DFT results

O6 Si2 Sn1 [#5] | rigid-ion Morse (force field) (remark: doubtful: it relaxed to a cell whose proportions differ from the given one's by over 8%) | cell volume V (Z = 2) 266.7 Å³ | volume per atom 14.82 Å³
Be1 Cd3 Se4 [#121] | PBEsol+D3(BJ) | cell volume (Z = 2) 384.8 Å³ | volume per atom 24.05 Å³
Bi2 Cd1 [#98] | DFT (r2SCAN) | conventional cell volume 419.9 Å³ | number of atoms in the cell 12
O3 Ta1 Ti1 [#1] | r²SCAN+U | volume of the conventional unit cell 1409 Å³ | number of formula units Z 24 | volume per atom 11.74 Å³